DFT results

formula & space group & theory & result \\
\hline
MnP-type ZrTe & Pnma, No. 62 & r2SCAN+rVV10 & unit cell volume 195.8 Å³; number of atoms in the cell 8 \\
Pt3TeSe3 & R3m & vdW-DF3-opt2 & unit cell volume (hexagonal axes, 21 atoms) 437.2 Å³; volume per atom 20.82 Å³ \\
orthorhombic Y₃Sc₃FeSb₂ & Amm2, No. 38 & DFT (PBEsol) & unit cell volume 422.2 Å³; number of formula units Z 2 \\
triclinic Mn₅(SO₄)₆ & P1̄, No. 2 & DFT (r2SCAN) & unit cell volume (35 atoms) 449.4 Å³ \\